{"compound": "Fm-3m PtSn2(111) on P4/nmm SnO(001)", "method": "r2SCAN+rVV10", "shortest distance across [Å]": 3.11, "interface dipole [eV]": 0.27}
{"compound": "CaPaV2O8", "space_group": "I-4m2", "method": "r2SCAN", "states at Fermi level with spin-orbit coupling [per eV per atom]": 0.34}
{"compound": "V2W6Al", "space_group": "C2/m", "method": "r2SCAN", "unscreened plasma energy of free electrons [eV]": 3.28, "least unscreened plasma energy over polarisations [eV]": 2.92, "sunlight absorbed by an opaque piece [%]": 39, "daylight through a 10 nm film [%]": 15, "width of hyperbolic range [eV]": 0.00, "mean interband ε2 from 800 to 2500 nm": 51}
{"compound": "BaIn2Ga2", "space_group": "I4/mmm", "method": "r2SCAN", "states at the Fermi level per eV per atom of its element (Ba 5d)": 0.26, "states at the Fermi level per eV per atom of its element (In 5s)": 0.020, "states at the Fermi level per eV per atom of its element (In 5p)": 0.27, "states at the Fermi level per eV per atom of its element (Ga 4s)": 0.091, "states at the Fermi level per eV per atom of its element (Ga 4p)": 0.32}
{"compound": "alpha-quartz SiO2", "space_group": "P3221", "system": "B on Si's site next to interstitial Cu", "method": "r2SCAN", "metastable transition level above valence band (0/-1) [eV]": 6.09}
{"compound": "Ta7Ge", "space_group": "F4_132", "system": "no spin", "method": "r2SCAN", "formation energy [eV per atom]": -0.15}
{"compound": "TbPdAs", "space_group": "Pnma", "system": "hole transport", "method": "r2SCAN with spin–orbit coupling", "remark": "The undoped crystal's own electrons and holes change the coefficient by 10 μV/K or more up to 10¹⁹ per cm³ at 300 K, up to 10²⁰ at 600 K and up to 10²⁰ at 900 K, and the second set's often at heavier doping and lower temperature too. Those values, of which some even have their sign reversed, hang on the overlap, and on giving electrons and holes the same relaxation time. r2SCAN can close a real gap. In the DFT code and without spin-orbit coupling, HSE06 gives these bands no gap", "Seebeck coefficient at 900 K (doping 1e+18 per cm³) [μV/K]": -21, "Seebeck coefficient at 900 K (doping 1e+19 per cm³) [μV/K]": -14, "Seebeck coefficient at 900 K (doping 1e+20 per cm³) [μV/K]": 40, "Seebeck coefficient at 900 K (doping 1e+21 per cm³) [μV/K]": 56}
{"compound": "BaAgZn2", "space_group": "R3m", "method": "r2SCAN", "interband ε2 (3 eV)": 5.5, "interband ε2 (5 eV)": 3.4}